LaAg4Zn (space group F-43m) / DFT-r2SCAN / energy above the hull (EAH) 81 meV/atom / cohesive energy (E_coh) 2.96 eV atom⁻¹ / total density of states (TDOS) at E_F 0.51 per eV per atom / bare Sommerfeld coefficient 7.20 mJ/(mol K²) / D_calc 8.61 g/cm^3
LaCuAl4 (space group Cmcm) / DFT-r2SCAN / energy above the hull (EAH) 44 meV/atom / cohesive energy (E_coh) 4.09 eV atom⁻¹ / total density of states (TDOS) at E_F 0.28 per eV per atom / bare Sommerfeld coefficient 4.02 mJ/(mol K²) / D_calc 4.59 g/cm^3
BaPb3 (space group R-3m) / DFT-r2SCAN / energy above the hull (EAH) 7 meV/atom / cohesive energy (E_coh) 3.12 eV atom⁻¹ / total density of states (TDOS) at E_F 0.49 per eV per atom / bare Sommerfeld coefficient 4.64 mJ/(mol K²) / D_calc 9.20 g/cm^3 / E_form (SOC) -0.539 eV atom⁻¹; vs experiment: density = 9.62 g/cm³ (Mg3In type, single crystal, X-ray density, single-crystal X-ray diffraction), formation enthalpy = -176 kJ/mol
CaCrFeC2 (space group I-4m2) / DFT-r2SCAN / energy above the hull (EAH) 130 meV/atom / cohesive energy (E_coh) 5.10 eV atom⁻¹ / total density of states (TDOS) at E_F 0.40 per eV per atom / bare Sommerfeld coefficient 4.65 mJ/(mol K²) / D_calc 4.57 g/cm^3
YAg3Zn (space group P21/m) / DFT-r2SCAN / energy above the hull (EAH) 47 meV/atom / cohesive energy (E_coh) 3.07 eV atom⁻¹ / total density of states (TDOS) at E_F 0.36 per eV per atom / bare Sommerfeld coefficient 4.25 mJ/(mol K²) / D_calc 8.18 g/cm^3
La2Pt3CuSi4 (space group P-4m2) / DFT-r2SCAN / energy above the hull (EAH) 0.0 meV/atom / cohesive energy (E_coh) 5.81 eV atom⁻¹ / total density of states (TDOS) at E_F 0.40 per eV per atom / bare Sommerfeld coefficient 9.3 mJ/(mol K²) / D_calc 9.55 g/cm^3 / E_form (SOC) -1.056 eV atom⁻¹
Ca2In3Ga (space group Pmm2) / DFT-r2SCAN / energy above the hull (EAH) 108 meV/atom / cohesive energy (E_coh) 2.85 eV atom⁻¹ / total density of states (TDOS) at E_F 0.42 per eV per atom / bare Sommerfeld coefficient 5.94 mJ/(mol K²) / D_calc 5.28 g/cm^3
Sc4TaFe19P12 (space group Pm) / DFT-r2SCAN / energy above the hull (EAH) 0.0 meV/atom / cohesive energy (E_coh) 4.90 eV atom⁻¹ / total density of states (TDOS) at E_F 0.41 per eV per atom / bare Sommerfeld coefficient 34.9 mJ/(mol K²) / D_calc 6.65 g/cm^3 / E_form (SOC) -0.639 eV atom⁻¹